Computed values

With r²SCAN+rVV10 and r²SCAN, we obtain for LiClO4·3H2O in P63mc a maximum longitudinal piezoelectric modulus e of 0.13 C/m², a highest longitudinal piezoelectric charge constant d of 3.6 pC/N, a largest shear piezoelectric modulus d of 2.5 pC/N, a magnitude of the hydrostatic piezoelectric coefficient dh of 4.4 pC/N, a maximum longitudinal piezoelectric voltage coefficient g33* of 67.3 mV m/N and a max. thickness-mode k² of 1.0 %.